First-principles data

Task: estimate the r2SCAN+rVV10 result for Ac5Sn3O [P63/mcm].
Answer: unit cell volume (18 atoms) 583.0 Å³

Q: What does EAM (force field) give for cubic Co₃Fe₄Ni [Im3̄m, no. 229]?
A: The volume of the unit cell is 182.5 Å³ and the number of formula units Z is 2.

Q: What does r2SCAN-L give for cubic I₄Si [Pa3̄, no. 205]?
A: The conventional cell volume (40 atoms) is 1832 Å³ and the volume per atom is 45.79 Å³.

Q: What does CHGNet 0.3.0 (machine-learned potential) give for ilmenite-type KO₃Sb?
A: The volume of the unit cell (hexagonal axes, Z = 6) is 482.5 Å³.

Task: estimate the LDA result for Mg2Al5 [C2/m].
Answer: unit cell volume 243.8 Å³, number of atoms in the cell 14 and volume per atom 17.41 Å³

Task: estimate the r2SCAN+rVV10 result for C7H8AuBrN2 [P-1].
Answer: cell volume V (Z = 2) 422.6 Å³

Task: estimate the r2SCAN result for monoclinic O₈Pd₃Sn [P2, no. 3].
Answer: unit cell volume (12 atoms) 130.1 Å³

Task: estimate the PET-MAD-S 1.6 (machine-learned potential) result for stannite Cu₂GeS₄Zn.
Answer: unit cell volume 297.0 Å³ and number of atoms in the cell 16

Task: estimate the PBEsol result for pilsenite (Bi₄Te₃).
Answer: cell volume (hexagonal axes) 708.2 Å³, number of formula units Z 3 and volume per atom 33.72 Å³

Q: What does r2SCAN give for orthorhombic Ni₃Pd₂V [Cmmm, no. 65]?
A: The cell volume V is 147.5 Å³ and the number of atoms in the cell is 12.

Task: estimate the r2SCAN+rVV10 result for orthorhombic I₃Mo [Pmmn, no. 59].
Answer: volume of the conventional unit cell (16 atoms) 575.4 Å³

Q: What does r2SCAN+rVV10 give for CdZn4Se4S [Imm2]?
A: The unit cell volume is 457.4 Å³, the number of formula units Z is 2 and the volume per atom is 22.87 Å³.

Task: estimate the SevenNet-0 (machine-learned potential) result for rhombohedral Mg₂O₆SiTi [R3, no. 146].
Answer: unit-cell volume (hexagonal axes, 30 atoms) 293.5 Å³

Task: estimate the PBEsol result for BiAsO4 [I41/a].
Answer: unit-cell volume (24 atoms) 303.8 Å³

Q: What does r2SCAN+rVV10 give for 1T-PdSe₂?
A: The unit cell volume (Z = 1) is 59.64 Å³.

Q: What does revPBE give for HgF2 [Fm-3m]?
A: The unit cell volume (12 atoms) is 186.7 Å³ and the volume per atom is 15.56 Å³.